{"compound": "MoRu", "space_group": "P4/mmm", "method": "GGA-PBEsol", "volume of the conventional unit cell (2 atoms) [Å³]": 28.69}
{"compound": "YIn₃S₆", "space_group": "P2₁/m", "method": "r2SCAN+rVV10", "volume of the conventional unit cell [Å³]": 429.0, "number of formula units Z": 2}